{"compound": "H–Si–O–Si–H dimers at +1.5% strain", "method": "Quantum ESPRESSO (PBE, equivalent core)", "O 1s XPS peak shift [eV]": -0.86, "Si 2p CLS (left atom) [eV]": 1.15}
{"compound": "F–Si–O–Si–H dimers at −1% strain", "method": "r2SCAN ΔSCF with a full core hole", "O 1s XPS peak shift [eV]": -0.69, "Si 2p CLS (left atom) [eV]": 1.83}